Calculated properties

When Sr2Pt4CuSn3 (P-4m2) is calculated with r2SCAN, the density of states at the Fermi energy including spin-orbit interaction is 0.48 per eV per atom.